* Mn4ZrSc in #216: r2SCAN meta-GGA mean atoms-in-molecules (AIM) basin volume for Sc 11.6 Å3, mean atoms-in-molecules (AIM) basin volume for Zr 16.7 Å3, mean atoms-in-molecules (AIM) basin volume for Mn 17.6 Å3
* CoTbSi2 in #63: r2SCAN meta-GGA zz component of the Co electric-field-gradient tensor in its principal axis system -0.62 ×10²¹ V/m², Co quadrupolar asymmetry parameter ηQ 0.15, Co quadrupolar coupling constant CQ (absolute value) 6.27 MHz, highest-frequency Co NQR line 1.34 MHz
* CrTaHf in #74: r2SCAN meta-GGA C44 59.2 GPa, C55 39.6 GPa, C66 55.8 GPa
* Ti2Ge in #140: r2SCAN meta-GGA lowest zone-center optical phonon frequency (negative if imaginary) 118.7 cm^-1
* C10H13NaO9 in #2: r²SCAN+rVV10 Pugh's ratio B/G 2.76, longitudinal elastic wave velocity (vl) 3.83 km s⁻¹, vt 1.89 km s⁻¹, average sound velocity 2.12 km s⁻¹, TD 307 K, lower limit of lattice thermal conductivity 1.0 W/(m K)
* BaMg2Ge2 in I4/mmm: r²SCAN with spin–orbit coupling (remark: The undoped crystal's own electrons and holes change the coefficient by 10 μV/K or more up to 10²⁰ per cm³ at 300 K, up to 10²¹ at 600 K and up to 10²¹ at 900 K, and the second set's often at heavier doping and lower temperature too. Those values, of which some even have their sign reversed, hang on the overlap, and on giving electrons and holes the same relaxation time. r2SCAN can close a real gap. HSE06 gives these bands no gap) 300 K thermoelectric power (TEP) without doping -1 μV/K, 600 K thermoelectric power (TEP) without doping -13 μV/K, 900 K thermoelectric power (TEP) without doping -26 μV/K
* Cu5Pd6Mn in #65: r2SCAN meta-GGA log-log slope of magnetic moment versus volume 0.25, K 167 GPa
* Al16Sb15Te in I-43m: r2SCAN meta-GGA mass density 4.20 g/cc, ΔE vs. competing phases 37 meV atom⁻¹, crystal binding energy relative to isolated atoms 3.31 eV/atom, density of states at the Fermi level 0.21 per eV per atom